1. Mo₂Fe₂CoMgO₈ (C2/m, no. 12): r2SCAN+U crystallographic density Dx 5.42 g/cm^3, energy relative to competing phases 9 meV per atom
2. PbCaBa (Pnma, no. 62): r2SCAN+rVV10 crystallographic density Dx 5.57 g/cm^3, energy relative to competing phases -53 meV per atom, cohesive energy Ec 3.30 eV atom⁻¹